K3AcSb2Se6 (#12) by r2SCAN+rVV10 -> mean Bader charge (K) 0.79 e, mean Bader charge (Ac) 1.98 e, mean Bader charge (Sb) 1.07 e, mean Bader charge (Se) -1.08 e
SrBaZrVO6 (F-43m) by DFT-LDA -> density of states within about 0.2 eV of the Fermi level 0.364 states/eV per atom, spin polarisation near the Fermi level 66.49 %, largest spin moment on one atom 0.651 μB
Ba2GaGeN (#11), erbium replacing barium (ErBa), 2e site (0.2, 0.25, 0.96) by HSE (remark: 4f levels left out) -> transition level above valence band (+1/0) 0.38 eV, transition level below conduction band (+1/0) 0.00 eV
ZrSiSe/1L PtSe2 junction by r2SCAN+rVV10 -> unrelaxed work of separation 0.283 J/m², spacing 3.346 Å, work function of the contact 4.903 eV, change of vacuum level on adding the sheet 0.155 eV
hexagonal V2GaC (0001)/rhombohedral AlF3 (01-12) by r2SCAN+rVV10 (remark: this method failed a lab check: work of separation) -> work of separation 1.00 J/m²
mullite-type Bi2Al4O9, for T = 600 K by r²SCAN -> median free path (heat carriers) 40 nm, median speed (heat carriers) 2.8 km/s, median lifetime (heat carriers) 13 ps
Co-Ni-Rh compound CoNi5Rh4 (#12) by r²SCAN -> site moments (Co) 2.21 μB
Ag-Au-Sn compound AgAu3Sn3 (#148) by r²SCAN (remark: metallic, and in good metals electrons carry most of the heat) -> bulk over shear modulus 5.17, longitudinal sound speed 2.79 km/s, transverse sound speed 1.09 km/s, mean sound speed 1.24 km/s, Debye temperature 129 K, minimum lattice thermal conductivity 0.34 W/(m K)
La-Ir-Pt-Sn compound La3IrPt2Sn3 (#189) by r²SCAN -> formation energy -1.11 eV/atom
FeAg2ZnO4 (iron silver zinc oxide) (#10), spin spiral with a rotation angle of 120° by AM05 -> density of states within about 0.4 eV of the Fermi level 0.418 states/eV per atom, largest spin moment on one atom 1.707 μB, energy relative to the parallel start 3.631 meV per Fe atom
SbTe (#164) by r2SCAN + spin-orbit coupling (remark: The undoped crystal's own electrons and holes change the coefficient by 10 μV/K or more up to 10¹⁹ per cm³ at 300 K, up to 10²⁰ at 600 K and up to 10²⁰ at 900 K, and the second set's often at heavier doping and lower temperature too. Those values hang on the overlap, and on giving electrons and holes the same relaxation time. r2SCAN can close a real gap. HSE06 gives these bands no gap) -> undoped Seebeck coefficient (300 K) 72 μV/K, undoped Seebeck coefficient (600 K) 64 μV/K
SrAgVTe3 (strontium silver vanadium telluride) (#11) by r2SCAN+rVV10 -> mean Bader basin volume (Ag) 20.0 Å³, mean Bader basin volume (Sr) 20.0 Å³, mean Bader basin volume (V) 12.8 Å³, mean Bader basin volume (Te) 37.1 Å³
Ti3W2MoB4 (titanium tungsten molybdenum boride) (#38) by r²SCAN -> bulk modulus 267 GPa
Na3GdBr6 (sodium gadolinium bromide) (#14) by HSE -> calculated band gap 5.28 eV
La-Pt-Ag-Zn compound La2PtAgZn (#11) by r²SCAN -> electrons per atom (filled shells, Ag 4d) 9.8, band centre from the Fermi level (filled shells, Ag 4d) -5.12 eV, electrons per atom (filled shells, Zn 3d) 10, band centre from the Fermi level (filled shells, Zn 3d) -7.32 eV
Nd3Te4 (neodymium telluride) (#220) by r2SCAN+rVV10 -> vibrational free energy (50 K) 15 meV/atom, vibrational free energy (100 K) 7 meV/atom, vibrational free energy (200 K) -24 meV/atom, vibrational free energy (298 K) -68 meV/atom, vibrational free energy (600 K) -246 meV/atom, vibrational free energy (1000 K) -543 meV/atom
Sc3CrB7 (scandium chromium boride) (#63) by r²SCAN -> states at the Fermi level per eV per atom of its element (Sc 3d) 0.33, states at the Fermi level per eV per atom of its element (Cr 3d) 0.45, states at the Fermi level per eV per atom of its element (B 2p) 0.070
Y5SiSe4 (#87), (100) slab, film thickness 13.6 Å by HSE (remark: doubtful: it includes the strain energy of another functional's geometry) -> surface energy 0.97 J/m2
Fr3FeBr5 (francium iron bromide) (#72) by r2SCAN+U+rVV10 -> energy above hull 14 meV/atom, density 5.21 g/cm³, formation energy with spin-orbit coupling -1.630 eV/atom
Hg3SSe2 (P3m1) by HSE -> calculated band gap 0.00 eV
Pb4GeSe3Te2 (R3m), on the lattice of Pb4SnSe3Te2 by PET-OMat-S (machine-learned potential) -> lowest optical phonon at the zone centre (negative if imaginary) -68.73 cm⁻¹
Y3Bi5O12 (yttrium bismuth oxide) (#217) by r²SCAN -> nearest neighbours (Bi–O) 2.07 Å, nearest neighbours (Y–O) 2.27 Å
SrZn2SnSi (strontium zinc tin silicide) (#107) by GGA-PBEsol -> lowest optical phonon at the zone centre (negative if imaginary) -54.61 cm⁻¹
Ag2HgGeTe3S (#8) by r2SCAN+rVV10 -> calculated least direct gap 0.35 eV
Sc3AsS2 (#164), antimony replacing arsenic (SbAs), sublattice concentration 1/4 by r²SCAN -> density of states within about 0.4 eV of the Fermi level 0.442 states/eV per atom
Mn2HfSnO6 (R3) by HSE -> calculated least direct gap 3.71 eV, calculated band gap with spin-orbit coupling 3.61 eV
Sc-Mg-Pt compound Sc5MgPt4 (#123) by r²SCAN -> colour CIELAB (L*) 76, colour CIELAB (a*) 2, colour CIELAB (b*) 19, colour CIELAB (C*) 19
Y2SnTe4 (yttrium tin telluride) (#12) by r2SCAN+rVV10 -> hole mass (at 31° from [101]) 0.54 m_e, hole mass (at 12° from [10−1]) 0.58 m_e, hole mass (along b) 0.81 m_e
Ca-Ir-Bi compound Ca8IrBi2 (#12) by r²SCAN -> magnetisation 0.045 T, spin polarisation at Fermi level 61 %
RbPbCl3 (rubidium lead chloride) (#148) by r2SCAN+rVV10 -> distance to the next valence band 0.21 eV
2H-WSe2 (#194), (0001) in-plane biaxial strain of +0.75% by r2SCAN+D3(BJ) -> lowest optical phonon at the zone centre (negative if imaginary) 22.41 cm⁻¹
Bi2SiO5 (#15), for T = 300 K by r²SCAN -> median free path (heat carriers) 1.6 nm, median speed (heat carriers) 1.6 km/s, median lifetime (heat carriers) 1.6 ps